DFT results

* YZnF5 (C2/c): DFT (r2SCAN) isochoric molar heat capacity at 50 K 34.3 J/(mol K), isochoric molar heat capacity at 100 K 81.9 J/(mol K), isochoric molar heat capacity at 200 K 131.6 J/(mol K), isochoric molar heat capacity at 298 K 151.2 J/(mol K), isochoric molar heat capacity at 600 K 168.0 J/(mol K), isochoric molar heat capacity at 1000 K 172.2 J/(mol K)